Calculated properties

Ti₂AsTe₆ (C2/m)
functional: r2SCAN+rVV10
Re ε_r at 633 nm wavelength: 6.4
imaginary part of the dielectric constant at a wavelength of 633 nm: 9.4

Ni₁₄RhPt (Amm2)
functional: r2SCAN
net spin moment: 0.72 Bohr magnetons per atom

La2MgNi3Sn4 (P-4m2)
functional: r2SCAN
volume-normalised absorption cross-section of a small spherical particle in water over 400–700 nm: 17 μm²/μm³
volume-normalised absorption cross-section of a small spherical particle in water over 700–1350 nm: 8.0 μm²/μm³

Li₂CaMgBr₄Cl₂ (P1), +2% uniaxial strain along [010], other dimensions held
functional: PBEsol
lowest zone-centre optic mode frequency (negative when imaginary): 54.10 cm⁻¹
direction-averaged optical dielectric constant: 3.303
mean long-wavelength refractive index: 1.817